Hf3AlC (No. 63) by r²SCAN → smallest cell that fits 4H-SiC(0001) within 2% 156 Å², strain at the best simple match to 4H-SiC(0001) 12.1 %